[PET-OMAD-S (machine-learned potential)] BaHfAg2Sb4 (P4mm): unit cell volume (8 atoms) = 201.3 Å³, volume per atom = 25.16 Å³
[DFT (PBEsol)] Cu2HgSnSTe2Se (Cm): unit cell volume = 413.4 Å³, number of formula units Z = 2
[DFT (r2SCAN)] HgSnS3 (P2_1/m): unit cell volume (Z = 2) = 243.5 Å³
[DFT (PBEsol)] Hf3ZrPd8 (Immm): volume of the conventional unit cell = 397.3 Å³, number of formula units Z = 2